DFT results

Task: estimate the GGA-PBEsol result for HfZr2N3 (P-6m2).
Answer: cell volume 139.7 Å³ and number of formula units Z 2

Task: estimate the GGA-PBEsol result for Ag3Cu7 (P4/mmm).
Answer: unit cell volume 129.5 Å³ and number of formula units Z 1

Task: estimate the r2SCANh result for ordered Hf0.125Zr0.875OSe (R3).
Answer: cell volume V (hexagonal axes) 1188 Å³ and number of atoms in the cell 72

Task: estimate the r²SCAN result for Sc2MnZn3 (P6_3/mmc).
Answer: cell volume V (12 atoms) 202.0 Å³

Task: estimate the SevenNet-0+D3(BJ) (machine-learned potential) result for Bi2Te2Se (Cm).
Answer: volume of the conventional unit cell 640.2 Å³ and number of atoms in the cell 20

Q: What does rev-vdW-DF2 give for Hf2InN (R-3m)?
A: The unit cell volume (hexagonal axes, 12 atoms) is 199.9 Å³.

Q: What does LAK give for KTaO3 (Pm-3m)?
A: The unit cell volume (Z = 1) is 64.67 Å³.

Task: estimate the HSE result for La3AlO (P4/mmm).
Answer: volume of the conventional unit cell (5 atoms) 124.8 Å³

Task: estimate the r²SCAN result for MgHgTe2 (R3m).
Answer: unit cell volume (hexagonal axes) 416.8 Å³ and number of formula units Z 3

Q: What does r²SCAN give for YPt2Si2 (I4/mmm)?
A: The volume of the conventional unit cell (10 atoms) is 171.0 Å³.

Task: estimate the PET-OMAD-S (machine-learned potential) result for TaVSe5 (I4mm).
Answer: unit cell volume (14 atoms) 502.2 Å³

Task: estimate the r²SCAN result for ZnO (Cmmm).
Answer: cell volume V 670.2 Å³ and number of atoms in the cell 60

Q: What does r²SCAN give for Fe2CoRhN (P4/mmm)?
A: The unit cell volume (5 atoms) is 55.55 Å³.

Task: estimate the r²SCAN result for BaNb2O6 (C2/m).
Answer: unit cell volume (Z = 2) 282.4 Å³

Task: estimate the r²SCAN result for TiC2 (P6/mmm).
Answer: cell volume V 23.61 Å³, number of atoms in the cell 3 and volume per atom 7.871 Å³

Q: What does r²SCAN give for Ni2UO6 (P312)?
A: The cell volume (Z = 1) is 95.67 Å³.